{"compound": "PbMoF6", "space_group": "P312", "system": "+3% uniaxial strain along [0001]", "method": "GGA-PBEsol", "magnetic moment [Bohr magnetons per atom]": 0.25}
{"compound": "PuNiPbO6", "space_group": "P-31c, #163", "method": "r²SCAN+U", "magnetic moment [Bohr magnetons per atom]": 0.00}
{"compound": "Fe2BP3O12", "space_group": "P63/m, #176", "method": "HSE", "remark": "in its own antiferromagnetic order", "magnetic moment [Bohr magnetons per atom]": 0.00}
{"compound": "Ta3Fe7NiPt", "space_group": "P3m1", "method": "r²SCAN", "magnetic moment [Bohr magnetons per atom]": 0.00}
{"compound": "YPo", "space_group": "Fm-3m", "method": "r²SCAN", "magnetic moment [Bohr magnetons per atom]": 0.00}
{"compound": "ZrScY2Sb2", "space_group": "Immm, #71", "method": "r²SCAN+rVV10", "magnetic moment [Bohr magnetons per atom]": 0.00}
{"compound": "Na6PF12", "space_group": "P-1, #2", "method": "r²SCAN", "magnetic moment [Bohr magnetons per atom]": 0.00}
{"compound": "V5Si3N", "space_group": "P63/mcm", "method": "r²SCAN", "magnetic moment [Bohr magnetons per atom]": 0.00}
{"compound": "Co5MoNb6", "space_group": "Immm, #71", "method": "r²SCAN", "magnetic moment [Bohr magnetons per atom]": 0.74}
{"compound": "Zr2Si", "space_group": "I4/mcm, #140", "method": "optB86b-vdW", "magnetic moment [Bohr magnetons per atom]": 0.00}
{"compound": "Cu4Zr3Ge2", "space_group": "P-62m, #189", "method": "r²SCAN", "magnetic moment [Bohr magnetons per atom]": 0.00}
{"compound": "GaCo4Mn2", "space_group": "Pmmn, #59", "method": "r²SCAN", "magnetic moment [Bohr magnetons per atom]": 1.63}
{"compound": "Sc3AsSe3", "space_group": "I4132, #214", "method": "r²SCAN+rVV10", "magnetic moment [Bohr magnetons per atom]": 0.00}
{"compound": "MnGeS3", "space_group": "Cmcm, #63", "method": "LDA+U", "magnetic moment [Bohr magnetons per atom]": 0.82}
{"compound": "In5NbTi4", "space_group": "P4/mmm, #123", "method": "r²SCAN", "magnetic moment [Bohr magnetons per atom]": 0.00}
{"compound": "Mn12Ta12C5", "space_group": "Imm2, #44", "method": "r²SCAN", "remark": "the magnetic order is undecided", "magnetic moment [Bohr magnetons per atom]": 0.38}
{"compound": "Mo4Ba3O12", "space_group": "Im-3m, #229", "method": "r²SCAN+rVV10", "magnetic moment [Bohr magnetons per atom]": 0.00}
{"compound": "Fe2MgBa3O9", "space_group": "P-3m1, #164", "method": "r²SCAN+U", "magnetic moment [Bohr magnetons per atom]": 0.42}
{"compound": "B1 CrC", "method": "GGA-PBEsol", "magnetic moment [Bohr magnetons per atom]": 0.35}
{"compound": "YCuO3", "space_group": "R-3c", "method": "r²SCAN+U", "magnetic moment [Bohr magnetons per atom]": 0.00}
{"compound": "ordered Hf0.5Zr1.5C", "space_group": "P-3m1, #164", "method": "r²SCAN", "magnetic moment [Bohr magnetons per atom]": 0.00}
{"compound": "Au7Mn", "space_group": "I4/mmm, #139", "method": "GGA-PBEsol", "magnetic moment [Bohr magnetons per atom]": 0.00}
{"compound": "PaLiO3", "space_group": "R-3c, #167", "method": "r²SCAN", "magnetic moment [Bohr magnetons per atom]": 0.00}
{"compound": "CuPbCsF6", "space_group": "Imma, #74", "method": "r²SCAN", "magnetic moment [Bohr magnetons per atom]": 0.00}